At the r2SCAN level, CuAg5F8 [I-4] shows a Cu local moment of 0.74 μ_B. According to r2SCAN, Sc4CP2 [Pbam] has a C local moment of -0.06 μ_B. According to r2SCAN+rVV10, Ba6P2N [P21/c] has a N local moment of 0.03 μ_B. According to r2SCAN+rVV10, GdBr3·6H2O [P2/c] has a Gd local moment of 6.89 μ_B. According to r2SCAN+rVV10, Na2UHf2Te6 [C2/m] has a U local moment of 2.62 μ_B and a Hf local moment of 0.19 μ_B. According to r2SCAN, CdRuF6 [R-3] has a Ru local moment of 1.18 μ_B and a F local moment of 0.06 μ_B. According to r2SCAN, AlCuPtNi [F-43m] has a Ni local moment of 0.20 μ_B and a Pt local moment of 0.04 μ_B. At the r2SCAN level, C15 Co2Lu shows a Lu local moment of -0.27 μ_B and a Co local moment of 1.50 μ_B. According to r2SCAN+rVV10, Ac3CeNa4S8 [R-3m] has a Ce local moment of 1.00 μ_B. At the r2SCAN+rVV10 level, Rb2CdU3S8 [R3m] shows a U local moment of 1.92 μ_B. At the r2SCAN level, Fe5Al4 [I4/mmm] shows an Al local moment of -0.07 μ_B. According to r2SCAN+U+rVV10, FeRu2(CO)6Cl6·3H2O [P-1] has a Fe local moment of 3.43 μ_B. According to r2SCAN+rVV10, FeY6I10 [P-1] has a Fe local moment of -1.05 μ_B. According to r2SCAN+U, Ni2PtNpO8 [Cmmm] has a Ni local moment of 1.56 μ_B, a Pt local moment of 0.12 μ_B and a Np local moment of 1.07 μ_B. According to r2SCAN, V4ZnS8 [F-43m] has a V local moment of 1.38 μ_B. According to r2SCAN, InEuGe2O7 [C2] has a Eu local moment of 5.93 μ_B. According to r2SCAN, AlIrV2 [F-43m] has an Ir local moment of 0.22 μ_B and an Al local moment of 0.03 μ_B. According to r2SCAN, Ni2PdPt2 [C2/m] has a Ni local moment of 1.01 μ_B, a Pd local moment of 0.31 μ_B and a Pt local moment of 0.39 μ_B. At the r2SCAN level, Fe4VSc [F-43m] shows a Sc local moment of -0.46 μ_B, a V local moment of -2.45 μ_B and a Fe local moment of 2.55 μ_B. According to r2SCAN, PdMgEu [Pnma] has a Eu local moment of 6.82 μ_B and a Pd local moment of -0.04 μ_B. According to r2SCAN, Ru3MnV4 [P4/mmm] has a Mn local moment of -2.55 μ_B. At the r2SCAN+rVV10 level, SnCr2Te4 [Fd-3m] shows a Cr local moment of 3.39 μ_B and a Te local moment of -0.16 μ_B. At the r2SCAN level, Fe2Mn [Cmcm] shows a Mn local moment of 3.61 μ_B. At the r2SCAN+U+rVV10 level, Mn2CoO6 [P-31m] shows a Co local moment of 1.17 μ_B, a Mn local moment of 2.68 μ_B and an O local moment of -0.07 μ_B. According to r2SCAN, HfY2Ge2 [P4/mbm] has a Hf local moment of 0.07 μ_B. According to r2SCAN, In2Y2Sr [P4/mbm] has a Sr local moment of 0.13 μ_B and an Y local moment of 0.19 μ_B. At the r2SCAN+U level, UCs2I2Cl4 [I4/mmm] shows a U local moment of 1.86 μ_B. According to r2SCAN+U, UIn3Br7 [P1] has a U local moment of 1.98 μ_B. At the r2SCAN level, Pt2RuV [P4/mmm] shows a V local moment of 1.12 μ_B, a Ru local moment of -0.58 μ_B and a Pt local moment of -0.09 μ_B. According to r2SCAN, CdVCe2As2O2 [P-4m2] has a Ce local moment of 0.84 μ_B, a V local moment of 2.53 μ_B and an As local moment of -0.06 μ_B. At the r2SCAN+rVV10 level, MnCoCuSe3 [P21/m] shows a Cu local moment of -0.08 μ_B, a Co local moment of -2.06 μ_B and a Mn local moment of 3.77 μ_B. At the r2SCAN+U level, WSrNa2F8 [Pmmm] shows a W local moment of 1.03 μ_B.